Calculated properties

At the r2SCAN level, Fe6CoGe (Fm-3m, #225) shows a formation energy per atom of 0.01 eV atom⁻¹.

According to r2SCAN, Rb2KYF6 (P21/c) has a m_e* of 0.55 m₀.